Computed values

* Fe3VO6 (space group Pna21): DFT (r2SCAN) density ρ 4.98 g/cm³, E<sub>hull</sub> (compound itself excluded from the hull) 30 meV per atom, cohesive energy 5.48 eV/atom
* BiSb2S5 (space group C2): r2SCAN+rVV10 density ρ 5.04 g/cm³, cohesive energy 3.26 eV/atom
* Ba<sub>5</sub>La<sub>3</sub>S<sub>8</sub> (space group R-3m): DFT (r2SCAN) density ρ 4.76 g/cm³, E<sub>hull</sub> (compound itself excluded from the hull) 37 meV per atom, cohesive energy 5.24 eV/atom, N(E<sub>F</sub>) 0.37 per eV per atom
* NbVO<sub>5</sub> (space group Cm): DFT (r2SCAN) density ρ 4.05 g/cm³, E<sub>hull</sub> (compound itself excluded from the hull) 68 meV per atom, cohesive energy 6.27 eV/atom
* ZrNiGe (space group Pnma): DFT (r2SCAN) density ρ 7.93 g/cm³, E<sub>hull</sub> (compound itself excluded from the hull) 34 meV per atom, cohesive energy 5.55 eV/atom, N(E<sub>F</sub>) 0.17 per eV per atom
* Cu3Ti2Ru2O12 (space group Pn-3): r2SCAN+U density ρ 5.70 g/cm³, E<sub>hull</sub> (compound itself excluded from the hull) -9 meV per atom
* Ag<sub>3</sub>(HSeO<sub>4</sub>)(SeO<sub>4</sub>) (space group P1): DFT (r2SCAN) density ρ 5.28 g/cm³, cohesive energy 3.34 eV/atom
* Mg2MnWO6 (space group P-1): r2SCAN+U density ρ 5.65 g/cm³, E<sub>hull</sub> (compound itself excluded from the hull) 36 meV per atom